Computed values

Zr3S5Se (R3) was studied in r2SCAN+rVV10, where its unit cell volume (hexagonal axes, 27 atoms) equals 631.3 Å³.
Within r2SCAN+D4, CH3F2NOS (P-1) is found to have a unit cell volume of 200.9 Å³ and a number of atoms in the cell of 18.
Within PET-OMat-S (machine-learned potential), Bi4 Cs3 Rb1 Sn4 (Cm) is found to have a unit-cell volume (24 atoms) of 1074 Å³ and a volume per atom of 44.74 Å³.
Within HSEsol, Aurivillius-phase BaBi2Nb2O9 is found to have a volume of the conventional unit cell (28 atoms) of 370.4 Å³ and a volume per atom of 13.23 Å³.
Within r2SCAN, C3 Ge5 Si8 (Pm) is found to have a cell volume V of 276.0 Å³, a number of formula units Z of 1 and a volume per atom of 17.25 Å³.
Within PBEsol, Al1 Sb1 (I-4m2) is found to have a unit cell volume of 90.98 Å³ and a number of atoms in the cell of 4.
Within LDA, S2 Zr1 (R-3m) is found to have a volume of the unit cell (hexagonal axes) of 195.5 Å³ and a number of atoms in the cell of 9.
Within r2SCAN, B6 Ti4 Zn1 (P-6m2) is found to have a unit-cell volume (Z = 1) of 110.9 Å³ and a volume per atom of 10.08 Å³.
double perovskite Sr2AlTaO6 (Fm-3m) was studied in r2SCAN, where its unit cell volume equals 473.5 Å³ and its number of atoms in the cell equals 40.
C1 Ge7 (P3m1) was studied in PBEsol, where its cell volume V (Z = 1) equals 161.4 Å³ and its volume per atom equals 20.17 Å³.
Within PBE+D3, In5P4As (I-4) is found to have a conventional cell volume of 539.1 Å³ and a number of atoms in the cell of 20.
Hg4 S1 Se1 Te2 (R3m) was studied in PET-OMAD-S (machine-learned potential), where its unit cell volume (hexagonal axes) equals 738.0 Å³ and its number of formula units Z equals 3.
Within r2SCAN+U, Sr2Fe2F10·H2O (Cmce) is found to have a cell volume of 1678 Å³ and a number of formula units Z of 8.
Cu4 Ru1 Zn2 (R3m) was studied in PET-OMat-S (machine-learned potential), where its unit cell volume (hexagonal axes, Z = 3) equals 271.6 Å³.
B12 H9 Mg1 (C2) was studied in r2SCAN, where its conventional cell volume (88 atoms) equals 1045 Å³.
A15 Nb3Rh was studied in PET-MAD-S 1.6 (machine-learned potential), where its volume of the unit cell (Z = 2) equals 135.9 Å³ and its volume per atom equals 16.99 Å³.
Within HSE06, As1 Au1 Sr1 (P-6m2) is found to have a unit cell volume (Z = 1) of 75.26 Å³ and a volume per atom of 25.09 Å³.
Within LAK, K2 P6 Sr1 (P6/mmm) is found to have a unit cell volume (9 atoms) of 259.3 Å³ and a volume per atom of 28.81 Å³.
N2 Na1 O2 Sc2 Zr1 (P63/mmc) was studied in r2SCAN+rVV10, where its cell volume equals 185.6 Å³, its number of formula units Z equals 2 and its volume per atom equals 11.60 Å³.
Within r2SCAN+U, Cu1 F6 Pb1 Tl2 (P-1) is found to have a unit-cell volume of 171.5 Å³ and a number of atoms in the cell of 10.
Within SCAN, chalcopyrite CdSiAs2 (I-42d) is found to have a volume of the unit cell of 379.7 Å³, a number of formula units Z of 4 and a volume per atom of 23.73 Å³.
Within r2SCAN+rVV10, RbBi2IF6 (Cmmm) is found to have a unit cell volume (Z = 2) of 395.6 Å³.
B2NAs (Cm) was studied in PET-OMat-S (machine-learned potential), where its volume of the conventional unit cell equals 248.1 Å³, its number of atoms in the cell equals 24 and its volume per atom equals 10.34 Å³.
C1 N1 Na1 S1 (Pnma) was studied in r2SCAN, where its unit cell volume (16 atoms) equals 301.0 Å³.
Within PBEsol, Al1 Ga2 In1 O6 (R3) is found to have a unit-cell volume (hexagonal axes, 30 atoms) of 303.9 Å³.
Within HSE06+D3(BJ), anatase TiO2 (I41/amd) is found to have a volume of the unit cell (12 atoms) of 132.9 Å³.
Al1 Fe1 Mo1 (I4mm) was studied in RPBE, where its unit cell volume equals 80.74 Å³, its number of formula units Z equals 2 and its volume per atom equals 13.46 Å³.
Within PET-OMAD-S (machine-learned potential), Al3 Hf3 Ni1 Pt2 (P-62m) is found to have a unit-cell volume of 148.7 Å³ and a number of atoms in the cell of 9.
Mo3 N6 Ti1 Zr2 (P312) was studied in PET-OMat-S (machine-learned potential), where its unit cell volume (12 atoms) equals 129.3 Å³.
AlN (Fm-3m) was studied in CHGNet 0.3.0 (machine-learned potential), where its volume of the conventional unit cell equals 67.17 Å³ and its number of atoms in the cell equals 8.
Within r2SCAN+rVV10, Na2 O4 Os1 (P-62m) is found to have a unit cell volume of 242.1 Å³, a number of formula units Z of 3 and a volume per atom of 11.53 Å³.
Au3 Cd3 Y2 (R3m) was studied in r2SCAN, where its unit-cell volume (hexagonal axes, 24 atoms) equals 509.3 Å³.